DFT results

When Li3Mn2O5 [No. 2] is calculated with r2SCAN+U, the distance to the next valence band of its spin is 0.00 eV.
When K2B4C5N3 [No. 38] is calculated with r2SCAN+rVV10, the density is 1.70 g/cm³, the energy above competing phases is 40 meV/atom, the cohesive energy is 6.35 eV/atom and the states at Fermi level is 0.10 per eV per atom.
When a film of face-centered cubic Ag (111) on hexagonal ScAl3C3 (0001) is calculated with r2SCAN+rVV10 with HSE06 band edges (remark: this method failed a lab check: a barrier's change between two metals on one substrate), the electron barrier is 0.930 eV and the hole barrier is -0.201 eV.
When P41212 SiO2(100) on Fm-3m CaO(100), fit 2 is calculated with r2SCAN+rVV10 with HSE06 band edges, the valence offset (film less substrate) is -1.48 eV and the conduction offset (film less substrate) is 0.766 eV.
When MoCrGa [I4mm] is calculated with DFT-r2SCAN, the quadrupole coupling size (Cr) is 6.54 MHz, the highest NQR line (Cr) is 3.27 MHz, the field gradient Vzz (Ga) is -4.68 ×10²¹ V/m², the field gradient's asymmetry (Ga) is 0.00, the quadrupole coupling size (Ga) is 19.3 MHz and the highest NQR line (Ga) is 9.67 MHz.
When In0.875Ga0.125P/InAs0.25P0.75 on InP(001) is calculated with HSE06 with spin–orbit coupling, the electron barrier from the first layer into the second is -0.127 eV, the hole barrier from the first layer into the second is -0.125 eV, the calculated first layer's gap is 1.35 eV and the calculated second layer's gap is 1.09 eV.
We ran r2SCAN+rVV10 on melt-quenched amorphous Si0.65Ba0.35O0.582N0.712 (remark: a learned potential made the glass; this method failed its lab check; its conductivities tend to be low) and found that its Allen-Feldman thermal conductivity (100 K) is 0.289 W/(m K), its Allen-Feldman thermal conductivity (150 K) is 0.398 W/(m K), its Allen-Feldman thermal conductivity (200 K) is 0.479 W/(m K), its Allen-Feldman thermal conductivity (250 K) is 0.538 W/(m K), its Allen-Feldman thermal conductivity (400 K) is 0.643 W/(m K) and its Allen-Feldman thermal conductivity (500 K) is 0.680 W/(m K).
When SrCoPdGe2 [No. 119] is calculated with DFT-r2SCAN, the calculated band gap is 0.00 eV.
We ran DFT-r2SCAN on Y2BeAl2O7 [P-421m] and found that its magnetic moment is 0.00 μB per atom.
We ran DFT-r2SCAN on InGaO2 [No. 166] (remark: without LO-TO splitting) and found that its highest zone-center phonon is 640 cm⁻¹.
When Hf3Ni3Ge2Si [No. 189] is calculated with PET-OMat-S (machine-learned potential), the lowest optical phonon at the zone centre (negative if imaginary) is 74.02 cm⁻¹.
When C15 ZrCr2 is calculated with vdW-DF3-opt2, the elastic constant C33 is 254 GPa, the elastic constant C44 is 55.4 GPa and the elastic constant C66 is 55.4 GPa.
When Mg4AgZn3 [No. 166] is calculated with DFT-r2SCAN, the plasma frequency is 7.95 eV, the rms Fermi velocity is 12.3 ×10⁵ m/s, the resistivity times mean free path is 9.87 ×10⁻¹⁶ Ω m², the lowest plasma frequency is 7.75 eV, the highest plasma frequency is 8.05 eV and the resistivity times mean free path along best axis is 9.52 ×10⁻¹⁶ Ω m².
We ran DFT-r2SCAN on allabogdanite (diiron phosphide) (remark: metallic, and in good metals electrons carry most of the heat) and found that its bulk over shear modulus is 2.01, its longitudinal sound speed is 7.04 km/s, its transverse sound speed is 3.85 km/s, its mean sound speed is 4.29 km/s, its Debye temperature is 573 K and its minimum lattice thermal conductivity is 1.6 W/(m K).
When Ag3NbTe2Se2 [No. 35] (at 600 kelvin) is calculated with r2SCAN+rVV10, the frequency below which heat is carried in 100 nm grains (50%) is 22 cm-1 and the frequency below which heat is carried in 100 nm grains (90%) is 50 cm-1.
We ran r2SCAN with HSE06 band edges on a native Ti interstitial in BTO (BaTiO3) [No. 38] (remark: further charges may be stable; By its imaginary polar vibration the perfect crystal would distort at 0 K, and these numbers are for the undistorted form) and found that its unpaired electrons (charge +4) is 0.00, its unpaired electrons (charge +3) is 1 and its unpaired electrons (charge +2) is 0.00.
We ran DFT-r2SCAN on Sc3HfCu2 [No. 123] and found that its states at the Fermi level is 0.80 per eV per atom.
We ran r2SCAN+D3(BJ) on ZrTiSe2Te2 [No. 156] and found that its lowest optical phonon at the zone centre (negative if imaginary) is 24.34 cm⁻¹.
We ran DFT-HSE06 on Ca2NiSbO6 [No. 2] and found that its calculated band gap is 1.71 eV.
When SrCaZnGa [No. 38] is calculated with DFT-r2SCAN, the reflectance (450 nm) is 52 %, the reflectance (550 nm) is 50 %, the reflectance (633 nm) is 64 % and the reflectance (650 nm) is 64 %.
We ran DFT-r2SCAN on Rh2AuIn [No. 225] and found that its absorption of a small sphere in water (400 to 700 nm) is 18 μm²/μm³ and its absorption of a small sphere in water (700 to 1350 nm) is 5.3 μm²/μm³.
We ran r2SCAN+rVV10 on Cd3AsI2Br [No. 6] (at 300 kelvin) and found that its lattice thermal conductivity is 0.43 W/(m K), its isotopically pure lattice thermal conductivity is 0.43 W/(m K), its lattice thermal conductivity in 100 nm grains is 0.36 W/(m K), its lattice thermal diffusivity is 0.38 mm²/s, its isochoric heat capacity is 1.13 MJ/(m³ K) and its heat capacity weighted anharmonic linewidth percent of frequency is 6.3.
When the (001) double perovskite Sr2YbSbO6 surface (O-terminated, with 2 Sr beneath, from the bulk band edges) is calculated with DFT-r2SCAN, the surface electron affinity is 2.84 eV.
We ran r2SCAN with HSE06 band edges on Ti vacancy in SrTiN2 [P4/nmm] (in the growth that favours it most) and found that its formation energy with Fermi level at valence band top (charge +2) is 3.00 eV, its formation energy with Fermi level at valence band top (charge -3) is 9.11 eV and its formation energy with Fermi level at valence band top (charge -4) is 11.02 eV.
We ran DFT-r2SCAN on ScFeC2 [P4/nmm] and found that its states at the Fermi level is 0.27 per eV per atom.
When In2AlGaSe4 [No. 1] is calculated with sX-LDA, the calculated band gap is 0.50 eV.
We ran r2SCAN+rVV10 on the (001) Y4IrTe2Se surface [No. 10] (terminated by 2 Te, with 2 Y beneath and, on the other side, terminated by 2 Y, with IrSe beneath) and found that its mean surface energy is 1.26 J/m² and its mean tensile surface stress averaged over directions is 0.1 N/m.
When bismuth antimonide (BiSb) [No. 160] is calculated with r2SCAN+rVV10, the volume is 33.2 Å³ per atom.
We ran DFT-r2SCAN on Zr2WZn [No. 123] and found that its plasma frequency is 4.75 eV, its rms Fermi velocity is 4.39 ×10⁵ m/s, its resistivity times mean free path is 10.1 ×10⁻¹⁶ Ω m², its lowest plasma frequency is 3.85 eV, its highest plasma frequency is 5.14 eV and its resistivity times mean free path along best axis is 8.62 ×10⁻¹⁶ Ω m².
When LaNiGa11 [No. 12] is calculated with DFT-r2SCAN, the formation energy is -0.17 eV per atom.
When orthorhombic tridymite (silica) [No. 20] is calculated with DFT-HSE06 (remark: doubtful), the hole mass (harmonic mean over directions) is 2.154 m_e.
When KRu(PO4)2 [No. 2] is calculated with DFT-r2SCAN, the Neel temperature is 52 K, the mean field temperature is 213 K, the Curie Weiss temperature is -287 K, the magnon bandwidth is 43 meV and the fastest magnon speed is 30 km/s.